First-principles data

r²SCAN gives Pd₉Co₃Ti₄ (space group P3̄m1) a unit cell volume (Z = 1) of 225.9 Å³.
HSE predicts that Bi₂CuCs₅ (space group R3̄m) has a cell volume (hexagonal axes) of 1145 Å³ and a number of atoms in the cell of 24.